With r2SCAN+rVV10, we obtain for Cu2BeI4 [I41/a] a volume of the unit cell (28 atoms) of 904.1 Å³.

Calculations on ScO(OH) [Cmc21] with r²SCAN yield a volume of the unit cell of 170.2 Å³, a number of atoms in the cell of 16 and a volume per atom of 10.64 Å³.

Calculations on monoclinic Na2CdPbO4 [P2/m] with WC yield a volume of the unit cell (Z = 1) of 106.6 Å³ and a volume per atom of 13.33 Å³.

With r²SCAN, we obtain for rhombohedral AgIn2Al [R3m] a volume of the unit cell (hexagonal axes, Z = 3) of 255.0 Å³ and a volume per atom of 21.25 Å³.

Calculations on orthorhombic TiNb2Mo [Immm] with r²SCAN yield a volume of the unit cell (Z = 2) of 136.4 Å³ and a volume per atom of 17.05 Å³.

With PET-MAD-S 1.6+D3(BJ) (machine-learned potential), we obtain for trigonal CsLi5Bi2 [P3m1] a volume of the unit cell of 220.2 Å³, a number of atoms in the cell of 8 and a volume per atom of 27.53 Å³.

Calculations on orthorhombic Ti2CoNiSi2 [Pmc21] with r²SCAN yield a volume of the unit cell (Z = 2) of 154.5 Å³.

With GGA-PBE, we obtain for tetragonal TiCd [P4/nmm] a volume of the unit cell (Z = 2) of 76.42 Å³.

With r²SCAN, we obtain for Ta4Ga2N [P4/mmm] a volume of the unit cell of 106.5 Å³ and a number of atoms in the cell of 7.

Calculations on CuS [P42/mmc] with PET-MAD-S 1.6 (machine-learned potential) yield a volume of the unit cell of 70.64 Å³ and a number of formula units Z of 2.

Calculations on MgO (magnesium oxide) with r2SCAN+D3(BJ) yield a volume of the unit cell of 73.63 Å³, a number of formula units Z of 4 and a volume per atom of 9.204 Å³.

Calculations on orthorhombic YFe3Al2 [Cmmm] with r²SCAN yield a volume of the unit cell of 192.1 Å³ and a number of formula units Z of 2.

Calculations on tetragonal strontium titanate [I4/mcm] with MACE-MPA-0 (machine-learned potential) yield a volume of the unit cell of 245.0 Å³, a number of formula units Z of 4 and a volume per atom of 12.25 Å³.

Calculations on orthorhombic HfTi2Pt4Sb4 [Fmm2] with r²SCAN yield a volume of the unit cell of 962.9 Å³ and a number of atoms in the cell of 44.

Calculations on hexagonal Hf3Pd2Sn3 [P-62m] with HSE yield a volume of the unit cell (8 atoms) of 162.9 Å³ and a volume per atom of 20.36 Å³.

Calculations on cubic Sc3CrN [Pm-3m] with MS2 (remark: not the ground state) yield a volume of the unit cell (Z = 1) of 89.19 Å³ and a volume per atom of 17.84 Å³.

Calculations on hexagonal TaNiGe [P-6m2] with LDA yield a volume of the unit cell of 40.81 Å³, a number of atoms in the cell of 3 and a volume per atom of 13.60 Å³.

Calculations on orthorhombic NbC (niobium carbide) [Amm2] with GGA-PBEsol yield a volume of the unit cell (Z = 2) of 45.38 Å³ and a volume per atom of 11.35 Å³.

Calculations on ZnCdHg2SeS2Te [Pm] with GGA-PBEsol yield a volume of the unit cell of 211.9 Å³, a number of atoms in the cell of 8 and a volume per atom of 26.49 Å³.

Calculations on rhombohedral Th2Co15Cu2 [R-3m] with r²SCAN yield a volume of the unit cell (hexagonal axes) of 751.3 Å³, a number of atoms in the cell of 57 and a volume per atom of 13.18 Å³.

With GGA-PBEsol, we obtain for Sr2IrGa2 [C2/m] a volume of the unit cell of 499.8 Å³ and a number of formula units Z of 4.

Calculations on hexagonal AgZn2 [P63/mmc] with PET-OMAD-S (machine-learned potential) yield a volume of the unit cell of 176.3 Å³ and a number of atoms in the cell of 12.

With r2SCAN+rVV10, we obtain for trigonal RbMgRhCl6 [P312] a volume of the unit cell (9 atoms) of 247.5 Å³.

With SevenNet-0+D3(BJ) (machine-learned potential), we obtain for rhombohedral WSSe [R3m] a volume of the unit cell (hexagonal axes) of 166.1 Å³, a number of formula units Z of 3 and a volume per atom of 18.45 Å³.

With r2SCAN+rVV10, we obtain for monoclinic Cs2Pd2USe4 [C2/m] a volume of the unit cell (Z = 2) of 504.5 Å³.

Calculations on tetragonal Ni4PdPt3 [P4mm] with r²SCAN yield a volume of the unit cell (8 atoms) of 104.3 Å³.

With SevenNet-0+D3(BJ) (machine-learned potential), we obtain for rhombohedral CaSnO3 (calcium stannate) [R3c] a volume of the unit cell (hexagonal axes, Z = 6) of 385.4 Å³ and a volume per atom of 12.85 Å³.

Calculations on monoclinic Ca2P2O7 (calcium pyrophosphate) [C2/c] with r2SCAN+rVV10 yield a volume of the unit cell (Z = 4) of 561.0 Å³.

Calculations on orthorhombic Rb2GeClIBr2 [Immm] with r²SCAN yield a volume of the unit cell of 529.5 Å³, a number of formula units Z of 2 and a volume per atom of 37.82 Å³.

With r²SCAN, we obtain for atokite (Pd3Sn) a volume of the unit cell (Z = 1) of 64.08 Å³.

Calculations on triclinic NaAg4Cl5 [P-1] with PBE+D4 yield a volume of the unit cell of 215.1 Å³ and a number of atoms in the cell of 10.

Calculations on rock-salt manganese(II) oxide [Fm-3m] with HSE yield a volume of the unit cell (8 atoms) of 86.80 Å³.